Simulation summary

compound, symmetry, theory, energy per atom referenced to the CsCl-type structure [meV per atom]
MoNb, "Imma, No. 74", RPA@r²SCAN, 7.62